Simulation summary

HSE12s run on W3CrV8 (space group C2/m, No. 12) finished: unit cell volume (Z = 2) = 325.5 Å³
r2SCAN run on Na2Li2NpO4 (space group C2/m) finished: unit cell volume = 239.2 Å³, number of formula units Z = 2
GFN1-xTB (tight binding) run on Ti (space group R-3m, No. 166) finished: unit cell volume (hexagonal axes) = 164.8 Å³, number of atoms in the cell = 9, volume per atom = 18.32 Å³
PBE run on NbTaO5 (space group Pmn2_1, No. 31) finished: unit cell volume (14 atoms) = 199.1 Å³
PBEsol run on D019 SnTi3 finished: unit cell volume = 138.4 Å³, number of formula units Z = 2, volume per atom = 17.30 Å³
PBEsol run on PbAgLi2 (space group F-43m, No. 216) finished: unit cell volume (16 atoms) = 291.1 Å³
PBEsol run on Ga2Sc3N5 (space group C2/m) finished: unit cell volume = 210.8 Å³, number of formula units Z = 2
GFN1-xTB (tight binding) run on BAs (space group P6_3/mmc, No. 194) finished: unit cell volume (4 atoms) = 68.45 Å³, volume per atom = 17.11 Å³
PBEsol run on Pd2CoFe (space group Fm-3m, No. 225) finished: unit cell volume (Z = 4) = 211.5 Å³
PBEsol run on Ta3HfSi4 (space group Pmm2, No. 25) finished: unit cell volume (Z = 1) = 128.3 Å³
HSE06 run on Ge2Sn5C (space group Amm2, No. 38) finished: unit cell volume = 437.5 Å³, number of formula units Z = 2, volume per atom = 27.34 Å³
r²SCAN+SOC run on W3Nb2Ta (space group P2/m, No. 10) finished: unit cell volume (6 atoms) = 100.6 Å³, volume per atom = 16.77 Å³
r2SCAN run on Co2P (space group Fm-3m, No. 225) finished: unit cell volume = 133.1 Å³, number of atoms in the cell = 12
r2SCAN run on Pt5LaSi3 (space group Cmcm, No. 63) finished: unit cell volume = 624.2 Å³, number of atoms in the cell = 36
PET-MAD-S 1.6 (machine-learned potential) run on Sn3N4 (space group P31c, No. 159) finished: unit cell volume (Z = 4) = 475.6 Å³
r2SCAN run on L12 Co3Nb (space group Pm-3m, No. 221) finished: unit cell volume = 47.52 Å³, number of formula units Z = 1, volume per atom = 11.88 Å³
PBEsol run on NaRbSe (space group P4/nmm, No. 129) finished: unit cell volume (Z = 2) = 182.0 Å³
r2SCAN run on Zr4CdIn2 (space group Cmmm) finished: unit cell volume = 307.4 Å³, number of atoms in the cell = 14
PBE+U run on Cr3Na2SbO8 (space group R-3m, No. 166) finished: unit cell volume (hexagonal axes) = 513.7 Å³, number of formula units Z = 3
r2SCAN run on NiSr3O (space group Pm-3m, No. 221) finished: unit cell volume = 129.0 Å³, number of formula units Z = 1
Stillinger-Weber (force field) run on ZnCdTe2 (space group I-42d, No. 122) finished: unit cell volume = 497.0 Å³, number of atoms in the cell = 16, volume per atom = 31.06 Å³
PET-OMat-S+D3(BJ) (machine-learned potential) run on NiAs-type MgTe finished: unit cell volume = 101.8 Å³, number of formula units Z = 2
r2SCAN run on PtSr2P2 (space group C2/m, No. 12) finished: unit cell volume = 476.0 Å³, number of atoms in the cell = 20
PBEsol run on MgGaInO4 (space group R3m, No. 160) finished: unit cell volume (hexagonal axes) = 245.2 Å³, number of atoms in the cell = 21, volume per atom = 11.68 Å³
PET-OMAD-S (machine-learned potential) run on MoTi (space group Pm-3m, No. 221) finished: unit cell volume (2 atoms) = 30.55 Å³, volume per atom = 15.28 Å³
r2SCAN run on AlGa3Ba (space group I4mm, No. 107) finished: unit cell volume = 226.7 Å³, number of formula units Z = 2, volume per atom = 22.67 Å³
PBE run on KNaTaNbO6 (space group Pmmm) finished: unit cell volume = 128.2 Å³, number of formula units Z = 1, volume per atom = 12.82 Å³
r²SCAN+D3(BJ) run on Hf2SnS4TeSe (space group Cm) finished: unit cell volume (18 atoms) = 458.5 Å³, volume per atom = 25.47 Å³
PET-MAD-S 1.6 (machine-learned potential) run on AlBP2 (space group P-4m2, No. 115) finished: unit cell volume (4 atoms) = 63.10 Å³, volume per atom = 15.78 Å³
r2SCAN run on MoP4 (space group C2/c, No. 15) finished: unit cell volume = 325.6 Å³, number of formula units Z = 4, volume per atom = 16.28 Å³
PBEsol run on Ga2InAl5P2As6 (space group Pm, No. 6) finished: unit cell volume = 364.7 Å³, number of formula units Z = 1, volume per atom = 22.79 Å³
PET-MAD-S 1.6 (machine-learned potential) run on PtSrSb (space group P-6m2, No. 187) finished: unit cell volume (Z = 1) = 80.77 Å³